DFT results

Pt3IrBa2Sb4 (P-4m2) by DFT (r2SCAN) → CIE 1976 lightness 73, a* 0.00, yellowness (b*) 9, chroma (C*ab) 9
K2ReN3 (Cmcm) by DFT (r2SCAN) → volume 20.4 A^3/atom
3C-SiC covered by amorphous Mg0.7Ga0.3O1.15 by DFT (r2SCAN) (remark: a learned potential made the glass; this method failed its lab check) → density of the insulating layer 3.673 g cm⁻³, relative permittivity of the insulating film at optical frequencies 3.050
γ-MoBi2O6 by DFT (r2SCAN) → Bi rms displacement from equilibrium along a, ⟨u_a²⟩^(1/2), at 298 K 0.084 angstrom, RMS atomic displacement (Bi, b axis, 298 K) 0.085 angstrom, rms thermal displacement of Bi atoms parallel to c at 298 K 0.090 angstrom, Mo rms displacement from equilibrium along a, ⟨u_a²⟩^(1/2), at 298 K 0.071 angstrom, RMS atomic displacement (Mo, b axis, 298 K) 0.066 angstrom, rms thermal displacement of Mo atoms parallel to c at 298 K 0.069 angstrom
Mo5W6Sc (Immm) by DFT (r2SCAN) → width of the photon-energy range with hyperbolic dispersion 0.00 eV, interband ε2 averaged over 800–2500 nm 46
Ta5GaSn2 (I4/mcm), (112) surface by DFT (r2SCAN) → workfunction 4.04 eV
MnCaC (P4/nmm), double counting: following, kelvin: 600 by r2SCAN+DMFT at 600 K → magnetic-ion contribution to the states at the poorer edge of the DMFT gap (0 if there is no gap or a wide band sets it) 0.00 %
GeSi2S6 (C2/c), CB electrons by r2SCAN + SOC → 900 K Seebeck coefficient when doped to 1e+18 carriers per cubic centimeter -680 μV/K, 900 K Seebeck coefficient when doped to 1e+19 carriers per cubic centimeter -483 μV/K, 900 K Seebeck coefficient when doped to 1e+20 carriers per cubic centimeter -291 μV/K, 900 K Seebeck coefficient when doped to 1e+21 carriers per cubic centimeter -116 μV/K
C10H10I2N2Pd (C2/m) by r2SCAN+rVV10 (remark: doubtful) → electron effective mass 0.87 mₑ
(001) W3MgK4O12 surface (P-1), top layer half a plane of K, then O, from the bulk band edges by DFT (r2SCAN) → conduction band minimum below the vacuum level 0.57 eV
IrY2Sb (Amm2) by DFT (r2SCAN) → antimony electric field gradient (Vzz) -11.0 ×10²¹ V/m², ηQ(Sb) 0.13, magnitude of the Sb quadrupole coupling constant 144 MHz, highest Sb NQR frequency 43.2 MHz
α-aluminum oxide (R-3c) by optB86b-vdW → longitudinal wave velocity vl 10.7 km/s, transverse sound velocity 6.26 km/s, Debye temperature (ΘD) 1005 K [experimental value: longitudinal speed of sound 11.1 km/s (sapphire, single crystal), transverse speed of sound 6.373 km/s (corundum, polycrystal, 298 K, ultrasonic interferometry), Debye temperature 1033 K (corundum, 298 K, from elastic constants)]